Simulation summary

Sr3Ir (#63) by r2SCAN -> conventional cell volume (Z = 4) 586.4 Å³
FeSn2Ge (#143) by r2SCAN -> conventional cell volume (Z = 19) 1954 Å³
Cs4BeBi2 (R-3m) by PET-OMat-S+D3(BJ) (machine-learned potential) -> conventional cell volume (hexagonal axes, Z = 3) 1076 Å³
YZn2In (#51) by r2SCAN -> conventional cell volume 161.5 Å³, number of atoms in the cell 8, volume per atom 20.19 Å³